compound; space group; functional; result; expt.
rhombohedral Y2Fe5Co12; R-3m; DFT-r2SCAN; "E above hull 85 meV per atom; crystal binding energy relative to isolated atoms 4.73 eV/atom; Fermi-level density of states 0.80 per eV per atom; unenhanced Sommerfeld coefficient γ 35.9 mJ/(mol K²); density ρ 7.86 g/cm³"; -
trigonal Ta3VGe2C2; P3m1; DFT-r2SCAN; "E above hull 21 meV per atom; crystal binding energy relative to isolated atoms 6.96 eV/atom; Fermi-level density of states 0.35 per eV per atom; unenhanced Sommerfeld coefficient γ 6.64 mJ/(mol K²); density ρ 11.67 g/cm³; formation energy per atom including spin-orbit coupling -0.519 eV/atom"; -
monoclinic Y6PtAs2Se3; C2/m; DFT-r2SCAN; "E above hull 30 meV per atom; crystal binding energy relative to isolated atoms 5.51 eV/atom; Fermi-level density of states 0.48 per eV per atom; unenhanced Sommerfeld coefficient γ 13.6 mJ/(mol K²); density ρ 6.30 g/cm³; formation energy per atom including spin-orbit coupling -1.862 eV/atom"; -
orthorhombic Sr2LaIn3; Cmmm; DFT-r2SCAN; "E above hull 26 meV per atom; crystal binding energy relative to isolated atoms 3.02 eV/atom; Fermi-level density of states 0.48 per eV per atom; unenhanced Sommerfeld coefficient γ 6.78 mJ/(mol K²); density ρ 5.61 g/cm³"; -
Pt4Cd3Al; P4/mmm; DFT-r2SCAN; "E above hull 0.0 meV per atom; crystal binding energy relative to isolated atoms 4.30 eV/atom; Fermi-level density of states 0.26 per eV per atom; unenhanced Sommerfeld coefficient γ 4.96 mJ/(mol K²); density ρ 14.55 g/cm³; formation energy per atom including spin-orbit coupling -0.569 eV/atom"; -
orthorhombic Sr3Co2Ni4P6; Immm; DFT-r2SCAN; "E above hull 10 meV per atom; crystal binding energy relative to isolated atoms 4.44 eV/atom; Fermi-level density of states 0.60 per eV per atom; unenhanced Sommerfeld coefficient γ 21.1 mJ/(mol K²); density ρ 5.30 g/cm³"; -
La2ZrFe9; R-3m; DFT-r2SCAN; "E above hull 178 meV per atom; crystal binding energy relative to isolated atoms 4.51 eV/atom; Fermi-level density of states 0.79 per eV per atom; unenhanced Sommerfeld coefficient γ 22.2 mJ/(mol K²); density ρ 7.60 g/cm³"; -
Y2Ni9In; Cmmm; DFT-r2SCAN; "E above hull 43 meV per atom; crystal binding energy relative to isolated atoms 4.66 eV/atom; Fermi-level density of states 0.72 per eV per atom; unenhanced Sommerfeld coefficient γ 20.4 mJ/(mol K²); density ρ 8.03 g/cm³"; -
monoclinic CaEu2ReO6; P2_1/c; DFT-r2SCAN; "E above hull 0.0 meV per atom; crystal binding energy relative to isolated atoms 5.91 eV/atom; Fermi-level density of states 0.60 per eV per atom; unenhanced Sommerfeld coefficient γ 14.1 mJ/(mol K²); density ρ 7.76 g/cm³; formation energy per atom including spin-orbit coupling -2.809 eV/atom"; -
tetragonal PuCdSb2; P4/nmm; r2SCAN+rVV10; "E above hull 0.0 meV per atom; crystal binding energy relative to isolated atoms 3.21 eV/atom; Fermi-level density of states 0.57 per eV per atom; unenhanced Sommerfeld coefficient γ 5.40 mJ/(mol K²); density ρ 9.70 g/cm³; formation energy per atom including spin-orbit coupling -0.517 eV/atom"; -
tetragonal Rh2PdGa3; P4/mmm; DFT-r2SCAN; "E above hull 46 meV per atom; crystal binding energy relative to isolated atoms 4.57 eV/atom; Fermi-level density of states 0.32 per eV per atom; unenhanced Sommerfeld coefficient γ 4.62 mJ/(mol K²); density ρ 10.38 g/cm³"; -
orthorhombic CuNiRhS4; Imma; DFT-r2SCAN; "E above hull 0.0 meV per atom; crystal binding energy relative to isolated atoms 4.20 eV/atom; Fermi-level density of states 0.31 per eV per atom; unenhanced Sommerfeld coefficient γ 5.11 mJ/(mol K²); density ρ 5.18 g/cm³"; -
rhombohedral CuAsS; R-3m; r2SCAN+rVV10; "E above hull 93 meV per atom; crystal binding energy relative to isolated atoms 3.57 eV/atom; Fermi-level density of states 0.66 per eV per atom; unenhanced Sommerfeld coefficient γ 4.68 mJ/(mol K²); density ρ 5.07 g/cm³"; CuAsS (lautite, Pna21): density = 4.9 g/cm³
Sc7Pd3; P63mc; DFT-r2SCAN; "E above hull 65 meV per atom; crystal binding energy relative to isolated atoms 4.58 eV/atom; Fermi-level density of states 1.19 per eV per atom; unenhanced Sommerfeld coefficient γ 28.1 mJ/(mol K²); density ρ 4.87 g/cm³"; -
Ag3ReBr8; C222; r2SCAN+rVV10; "E above hull 19 meV per atom; crystal binding energy relative to isolated atoms 2.83 eV/atom; Fermi-level density of states 0.41 per eV per atom; unenhanced Sommerfeld coefficient γ 11.6 mJ/(mol K²); density ρ 5.69 g/cm³; formation energy per atom including spin-orbit coupling -0.377 eV/atom"; -
BaRhZn3; Pm-3m; DFT-r2SCAN; "E above hull 15 meV per atom; crystal binding energy relative to isolated atoms 2.76 eV/atom; Fermi-level density of states 0.51 per eV per atom; unenhanced Sommerfeld coefficient γ 6.05 mJ/(mol K²); density ρ 6.31 g/cm³"; -
MgTiNi2; P4/mmm; DFT-r2SCAN; "E above hull 38 meV per atom; crystal binding energy relative to isolated atoms 4.23 eV/atom; Fermi-level density of states 0.72 per eV per atom; unenhanced Sommerfeld coefficient γ 6.80 mJ/(mol K²); density ρ 5.69 g/cm³"; -
triclinic Hf6IrN; P-1; DFT-r2SCAN; "E above hull 94 meV per atom; crystal binding energy relative to isolated atoms 7.00 eV/atom; Fermi-level density of states 0.46 per eV per atom; unenhanced Sommerfeld coefficient γ 8.72 mJ/(mol K²); density ρ 14.22 g/cm³; formation energy per atom including spin-orbit coupling -0.742 eV/atom"; -
tetragonal CrMn2Ni9; P4/mmm; DFT-r2SCAN; "E above hull 10 meV per atom; crystal binding energy relative to isolated atoms 4.44 eV/atom; Fermi-level density of states 0.56 per eV per atom; unenhanced Sommerfeld coefficient γ 15.7 mJ/(mol K²); density ρ 8.61 g/cm³"; -
cubic Sc2AgIn; Fm-3m; DFT-r2SCAN; "E above hull 1 meV per atom; crystal binding energy relative to isolated atoms 3.76 eV/atom; Fermi-level density of states 0.61 per eV per atom; unenhanced Sommerfeld coefficient γ 5.72 mJ/(mol K²); density ρ 6.10 g/cm³"; -
tetragonal Zr2RhZn2In6; P4/mmm; DFT-r2SCAN; "E above hull 13 meV per atom; crystal binding energy relative to isolated atoms 3.48 eV/atom; Fermi-level density of states 0.31 per eV per atom; unenhanced Sommerfeld coefficient γ 7.9 mJ/(mol K²); density ρ 8.22 g/cm³"; -
tetragonal V2Ni9Al; P4/mmm; DFT-r2SCAN; "E above hull 24 meV per atom; crystal binding energy relative to isolated atoms 4.85 eV/atom; Fermi-level density of states 0.70 per eV per atom; unenhanced Sommerfeld coefficient γ 19.9 mJ/(mol K²); density ρ 8.34 g/cm³"; -
Sr10Nb5O14N5; C2/m; DFT-r2SCAN; "E above hull 100 meV per atom; crystal binding energy relative to isolated atoms 5.90 eV/atom; Fermi-level density of states 0.06 per eV per atom; unenhanced Sommerfeld coefficient γ 4.4 mJ/(mol K²); density ρ 5.28 g/cm³"; -
monoclinic Ni2MnSe6; C2/m; r2SCAN+rVV10; "E above hull 35 meV per atom; crystal binding energy relative to isolated atoms 3.70 eV/atom; Fermi-level density of states 0.29 per eV per atom; unenhanced Sommerfeld coefficient γ 6.21 mJ/(mol K²); density ρ 5.98 g/cm³"; -